Simulation summary

## cubic Rh2ZnAl (Fm-3m, #225)
DFT (r2SCAN) results
unit cell volume: 211.4 Å³
number of atoms in the cell: 16

## tetragonal MgAu2SnSe4 (I-4, #82)
DFT (r2SCAN) results
unit-cell volume: 431.6 Å³
number of atoms in the cell: 16

## monoclinic CrNiC (C2/m, #12)
DFT (r2SCAN) results
cell volume V: 226.3 Å³
number of formula units Z: 8
volume per atom: 9.430 Å³

## cubic ordered Si0.5Sn0.5 (F-43m, #216)
MS2 results
cell volume: 216.7 Å³
number of atoms in the cell: 8